Simulation summary

We ran r²SCAN on wurtzite CdO (P63mc) and found that its magnetic moment per formula unit is 0.00 μB.
When FePt3Cu2 (Cmmm) is calculated with PBEsol (remark: other calculations of this phase find no net moment), the total magnetic moment is 3.95 μB/formula unit.
When NiPt2CoFe6 (P4mm) is calculated with r²SCAN (remark: another spin order may be lower), the magnetic moment is 21.15 μB/formula unit.
When Be6MgC2N2 (P-4m2) is calculated with r²SCAN, the magnetic moment is 0.00 μB per formula unit.
When breathing pyrochlore Cr4GaLiO8 is calculated with r²SCAN+U, the magnetic moment is 0.00 μB per formula unit.
When La2SbO6B (Pm) is calculated with PBE, the total magnetic moment is 0.00 μB/formula unit.
We ran AM05 on CrAu5 (Pmmm) and found that its magnetic moment is 0.00 μB/formula unit.
When NASICON-type lithium iron(III) phosphate is calculated with r²SCAN+U, the total magnetic moment is 0.00 μB per formula unit.